Compound, Symmetry, Method, Result, measured
YCo4Ge6, #121, r²SCAN, germanium 4p occupation number per atom 2.7; mean energy of the filled germanium 4p states measured from the Fermi level -4.11 eV, -
CsCdHSe2, #67, r²SCAN+rVV10, theoretical VBM–CBM gap 2.53 eV, -
TiCoNiGe, I-4m2, r²SCAN+SOC, mL(Co) with spins along the c direction 0.037 μB; mL(Ni) with spins along the c direction 0.022 μB; local orbital moment on Ti for spin quantisation along the a axis -0.007 μB; local orbital moment on Ni for spin quantisation along the a axis 0.011 μB, -
Fr2TlFeO4, #82, r²SCAN, Néel temperature 81 K; MFA critical temperature Tc 121 K; Curie–Weiss temperature -229 K; magnon energy bandwidth 19 meV; maximum spin-wave velocity 12 km s⁻¹; minimum spin-wave velocity 5.4 km s⁻¹, -
Na2S, #194, r²SCAN, ΔEf -1.18 eV per atom, Na2S (Fm-3m): formation enthalpy -364.8 kJ/mol (298 K)
NiRh3, #139, r²SCAN+SOC, mL(Ni) with spins along the c direction 0.060 μB; local orbital moment on Ni for spin quantisation along the a axis 0.056 μB, -
CuNi4O5, #12, r²SCAN+U, "theoretical smallest direct band-gap energy Eg,dir 0.51 eV", -
Ca2PtPd3Ga4, #21, PBEsol, lattice parameter along the a axis 5.760 angstrom; unit cell dimension b 5.761 angstrom; unit-cell parameter c 10.99 angstrom, -